DFT results

At the a sum over the Fermi surface (r2SCAN on LDA's structure, without spin-orbit coupling) level, Pb2Ta3S6 in R3m shows a resistivity × electron MFP, worst axis of 200.4 10⁻¹⁶ Ω m² and a spin polarization of the current (negative for minority spin) of 0.0 %.